(112) tetragonal Ga5NiU surface (space group #123), slab: large; DFT-r2SCAN; adsorption energy of H by r2SCAN: -0.32 eV